[BEEF-vdW] Rb2NiO2 (space group I4/mmm, no. 139) (remark: other calculations of this phase find no net moment): total magnetization = 2.0 μB per formula unit
[rev-vdW-DF2] NdIrI (space group R-3m, no. 166) (remark: 4f moments left out): total spin moment = 0.00 μB per formula unit
[r²SCAN] CaLa14Sc (space group P4/mmm, no. 123): total spin moment = 0.00 μB per formula unit
[r²SCAN] LiV3O4 (space group I4_132, no. 214): magnetic moment per formula unit = 0.00 μB
[PBE] CrMnB2 (space group Pmc2_1, no. 26): magnetic moment per formula unit = 2.21 μB
[optB88-vdW] CoFe (space group Amm2, no. 38): total magnetic moment per formula unit = 4.26 μB
[r2SCAN+U] Li2SnO3 (space group C2/m, no. 12): total magnetization = 0.00 μB per formula unit
[r²SCAN] Hf2Ta2Al3 (space group P6/mmm, no. 191): net magnetic moment = 0.00 μB/formula unit